Simulation summary

Ba3Ag2Zn2 in Immm was studied in r²SCAN, where its volume equals 33.1 Å³/atom. Within r²SCAN, BaSn2BrF5 in P4/nmm is found to have an electron mass (in the ab plane) of 0.65 m_e and an electron mass (along c) of 0.43 m_e. Within r²SCAN, monoclinic AlAg$_2$Ba$_8$ in Cm is found to have a site moments (Al) of -0.13 μB. Within r²SCAN, tetragonal Ba$_9$Ge$_4$O in I4/m is found to have a volume of 36.4 Å³/atom. Mobile electrons in tetragonal SnIn$_2$MgAs$_4$ in I$\bar{4}$2m was studied in HSE06+SOC, where its Seebeck coefficient at 900 K (doping 1e+18 per cm³) equals -301 μV/K and its Seebeck coefficient at 900 K (doping 1e+19 per cm³) equals -136 μV/K. hexagonal Al$_3$IrHf$_2$ in P6$_3$/mmc was studied in r²SCAN, where its site moments (Hf) equals 0.30 μB and its site moments (Ir) equals 0.12 μB. amorphous HfO$_2$-La$_2$O$_3$-Al$_2$O$_3$-Ta$_2$O$_5$ (molar ratio 56.1:18.7:17.3:7.9) was studied in r2SCAN+rVV10 (remark: a learned potential made the glass), where its density equals 7.209 g/cm³, its Young's modulus equals 120.990 GPa, its mean coordination of the cations equals 6.079, its mean bond length equals 2.169 Å and its formation energy equals -3.560 eV/atom. Within r²SCAN, tetragonal Cu$_3$PtLa$_2$Ge$_4$ in P$\bar{4}$m2 is found to have an interband ε2 (3 eV) of 11 and an interband ε2 (5 eV) of 7.7. Li on Sr's site in Sr2BN2F in Pnma (site 4c at 0.18 0.25 0.52) was studied in r2SCAN with HSE06 band edges (remark: further charges may be stable), where its unpaired electrons (charge 0) equals 1 and its unpaired electrons (charge -1) equals 0.00. Within r2SCAN+rVV10, monoclinic CeRb$_2$Br$_4$Cl$_2$ in C2/m is found to have an energy above hull of 4 meV/atom, a cohesive energy of 3.69 eV/atom and a density of 3.89 g/cm³. The H$_\text{i}$ defect in monoclinic Cu$_4$KAsS$_4$ in P2$_1$ (at the chemical potential limit most favorable to the defect) was studied in r2SCAN with HSE06 band edges, where its formation energy with Fermi level in mid gap equals 1.60 eV. ZnInAsSe in R3m (at 300 K) was studied in r2SCAN+rVV10, where its lattice thermal conductivity (a) equals 9.9 W/(m K), its lattice thermal conductivity (b) equals 9.9 W/(m K) and its lattice thermal conductivity (c) equals 11 W/(m K). Within r2SCAN+U, KLaPuCl6 in P-31c is found to have a nearest neighbours (La–Cl) of 2.81 Å, a nearest neighbours (Pu–Cl) of 2.86 Å and a nearest neighbours (K–Cl) of 3.17 Å. Mobile electrons in hexagonal TbLiGe in P$\bar{6}$2m was studied in HSE, where its Seebeck coefficient at 900 K (doping 1e+18 per cm³) equals -29 μV/K, its Seebeck coefficient at 900 K (doping 1e+19 per cm³) equals -32 μV/K, its Seebeck coefficient at 900 K (doping 1e+20 per cm³) equals -57 μV/K and its Seebeck coefficient at 900 K (doping 1e+21 per cm³) equals -34 μV/K. Within r²SCAN, orthorhombic Ba$_2$In$_2$O$_5$ (barium indium oxide) in Pmm2 is found to have an electrons per atom (filled shells, Ba 5p) of 5.9, a band centre from the valence band top (filled shells, Ba 5p) of -11.18 eV, an electrons per atom (filled shells, In 5s) of 0.6, a band centre from the valence band top (filled shells, In 5s) of -5.29 eV, an electrons per atom (filled shells, In 5p) of 0.8 and a band centre from the valence band top (filled shells, In 5p) of -3.12 eV. Within r2SCAN+U, monoclinic Ti$_3$Mn$_2$O$_8$ in C2/m (absolute temperature 300 K) is found to have a lattice thermal conductivity of 4.2 W/(m K), an isotopically pure lattice thermal conductivity of 4.2 W/(m K), a lattice thermal conductivity in 100 nm grains of 3.2 W/(m K), a lattice thermal diffusivity of 1.5 mm²/s, an isochoric heat capacity of 2.78 MJ/(m³ K) and a heat capacity weighted anharmonic linewidth percent of frequency of 4.7.